MgTi2O4 in R3m, wavelength: 555, thickness: 200; r2SCAN; redness a*: 26; yellowness b*: 29; chroma C*: 39; share of sunlight that a flat surface absorbs: 65 %; width of the hyperbolic range of photon energy: 0.29 eV